Calculated properties

| formula | space group | functional | result |
|---|---|---|---|
| Sr5Al5Bi | P-6m2 | r²SCAN | energy above hull (E_hull) 9 meV/atom; E_coh 3.13 eV/atom; DOS at the Fermi level 0.09 per eV per atom; unrenormalized Sommerfeld coefficient γ0 2.4 mJ/(mol K²); calculated density 4.04 g/cm3; E_form (SOC) -0.470 eV/atom |
| Sr2NiSi3 | Pmm2 | r²SCAN | energy above hull (E_hull) 23 meV/atom; E_coh 4.25 eV/atom; DOS at the Fermi level 0.35 per eV per atom; unrenormalized Sommerfeld coefficient γ0 4.92 mJ/(mol K²); calculated density 3.97 g/cm3 |
| Sc3Pt2Zn | P-3m1 | r²SCAN | energy above hull (E_hull) 8 meV/atom; E_coh 5.19 eV/atom; DOS at the Fermi level 0.55 per eV per atom; unrenormalized Sommerfeld coefficient γ0 7.80 mJ/(mol K²); calculated density 9.14 g/cm3; E_form (SOC) -1.022 eV/atom |
| TlAg2HfCl8 | P-1 | r²SCAN+rVV10 | energy above hull (E_hull) 62 meV/atom; E_coh 3.51 eV/atom; DOS at the Fermi level 0.17 per eV per atom; unrenormalized Sommerfeld coefficient γ0 4.9 mJ/(mol K²); calculated density 4.71 g/cm3; E_form (SOC) -1.335 eV/atom |
| ZrTi4Fe5 | P4/mmm | r²SCAN | energy above hull (E_hull) 59 meV/atom; E_coh 4.93 eV/atom; DOS at the Fermi level 0.67 per eV per atom; unrenormalized Sommerfeld coefficient γ0 15.8 mJ/(mol K²); calculated density 6.59 g/cm3 |
| LaNi4Si | Cmmm | r²SCAN | energy above hull (E_hull) 0.0 meV/atom; E_coh 5.04 eV/atom; DOS at the Fermi level 0.64 per eV per atom; unrenormalized Sommerfeld coefficient γ0 9.12 mJ/(mol K²); calculated density 7.87 g/cm3 |
| Mn2CuZn9 | P-1 | r²SCAN | energy above hull (E_hull) 58 meV/atom; E_coh 2.01 eV/atom; DOS at the Fermi level 0.36 per eV per atom; unrenormalized Sommerfeld coefficient γ0 10.2 mJ/(mol K²); calculated density 7.65 g/cm3 |
| Au7GeBi2 | P-4m2 | r²SCAN | energy above hull (E_hull) 105 meV/atom; E_coh 3.14 eV/atom; DOS at the Fermi level 0.39 per eV per atom; unrenormalized Sommerfeld coefficient γ0 9.1 mJ/(mol K²); calculated density 14.78 g/cm3; E_form (SOC) 0.113 eV/atom |
| Ca6Ir2Au | Immm | r²SCAN | energy above hull (E_hull) 48 meV/atom; E_coh 3.78 eV/atom; DOS at the Fermi level 0.42 per eV per atom; unrenormalized Sommerfeld coefficient γ0 8.82 mJ/(mol K²); calculated density 5.60 g/cm3; E_form (SOC) -0.413 eV/atom |
| La6Pt4Bi | Cmcm | r²SCAN | energy above hull (E_hull) 30 meV/atom; E_coh 5.57 eV/atom; DOS at the Fermi level 0.59 per eV per atom; unrenormalized Sommerfeld coefficient γ0 15.3 mJ/(mol K²); calculated density 9.07 g/cm3; E_form (SOC) -1.120 eV/atom |
| Zr5TaRh6 | C2/m | r²SCAN | energy above hull (E_hull) 0.0 meV/atom; E_coh 6.58 eV/atom; DOS at the Fermi level 0.45 per eV per atom; unrenormalized Sommerfeld coefficient γ0 12.8 mJ/(mol K²); calculated density 9.74 g/cm3; E_form (SOC) -0.824 eV/atom |
| Hf6MoFe5 | Cmmm | r²SCAN | energy above hull (E_hull) 111 meV/atom; E_coh 5.66 eV/atom; DOS at the Fermi level 0.60 per eV per atom; unrenormalized Sommerfeld coefficient γ0 17.0 mJ/(mol K²); calculated density 12.5 g/cm3; E_form (SOC) -0.081 eV/atom |